DFT results

trigonal BiBaLiI₆ (P312) | SevenNet-l3i5 (machine-learned potential) | unit cell volume (Z = 1) 408.9 Å³